Calculations on AlGa₂BaLiN₄ (space group P4₂/m) with r²SCAN+rVV10 yield a conventional cell volume of 449.3 Å³ and a number of atoms in the cell of 36.